DFT results

DFT (PBEsol) run on MgPb₂S₂Se [I4/mmm] finished: elastic constant C13 = 21.63 GPa, elastic constant C33 = 121.3 GPa, elastic constant C44 = 6.84 GPa, median ħω of optical transitions = 3.270 eV, polycrystalline Poisson's ratio ν (Hill average) = 0.331
r2SCAN meta-GGA run on V2CrNiIr2Al2 [P-4m2] finished: CIE L* = 77, CIELAB a* (+ red, − green) = 0.00, b* (CIELAB color) = -2, C* (CIELAB color) = 2
DFT (PBEsol) run on RbCl₃ [R-3m] finished: static dielectric constant = 7.4
r²SCAN with spin–orbit coupling run on InGeTe₃ [P-31m] (remark: The undoped crystal's own electrons and holes change the coefficient by 10 μV/K or more up to 10¹⁸ per cm³ at 600 K and up to 10¹⁹ at 900 K, and the second set's often at heavier doping and lower temperature too. Those values, of which some even have their sign reversed, hang on the gap, and on giving electrons and holes the same relaxation time. r2SCAN usually makes a gap too narrow. HSE06 gives these bands a gap of 0.78 eV) finished: Seebeck tensor component Saa at 300 K without doping = 423 uV/K, Seebeck tensor component Saa at 600 K without doping = 89 uV/K, Seebeck tensor component Saa at 900 K without doping = -51 uV/K, intrinsic Scc(300 K) = -745 uV/K, intrinsic Scc(600 K) = -355 uV/K, intrinsic Scc(900 K) = -228 uV/K
r2SCAN meta-GGA run on La₂Ga₂Sn [P4/mbm] finished: mean La Bader volume = 24.7 Å^3, mean Ga Bader volume = 24.6 Å^3, mean Sn Bader volume = 33.5 Å^3
r2SCAN meta-GGA run on Li₃NdTm₂Se₆ [C2/m] finished: V/N = 23.3 Å3/atom
r2SCAN meta-GGA run on ordered Hf₀.₈Zr₀.₂C [I4/m] finished: V/N = 12.6 Å3/atom
r²SCAN+U+rVV10 run on MnAl₂I₆Cl₂ [C2/m] finished: magnetization M = 0.00 μB per atom